{"formula": "CsCO2N5", "sg": "C2/c, no. 15", "xc": "HSE06", "theoretical minimum direct band gap [eV]": 4.30, "theoretical Eg^SOC [eV]": 4.26}
{"formula": "BaRhNbO6", "sg": "C2", "xc": "r2SCAN shifted to the HSE06 gap", "589 nm refractive index for polarization 39° off the c-axis": 2.05, "n (λ = 589 nm, E at 14° to a)": 2.31, "refractive index for 589 nm light polarised at an angle of 11° to the b-axis": 2.77}
{"formula": "CaSn2O3", "sg": "Pnma, no. 62", "case": "O 1s, reference: IrO2, in space group 136", "xc": "r2SCAN", "core-electron binding energy (CEBE) measured from the VB top [eV]": 528.91, "binding energy shift ΔEB [eV]": -1.09, "core-level shift excluding final-state screening [eV]": -2.29, "BE shift due to core-hole screening [eV]": 1.20}
{"formula": "Sr2LaIn3", "sg": "Cmmm, no. 65", "xc": "r2SCAN", "Sr 4d PDOS at EF (states/eV/Sr atom)": 0.31, "La 5d PDOS at EF (states/eV/La atom)": 0.62, "La 4f PDOS at EF (states/eV/La atom)": 0.089, "In 5s PDOS at EF (states/eV/In atom)": 0.037, "In 5p PDOS at EF (states/eV/In atom)": 0.44}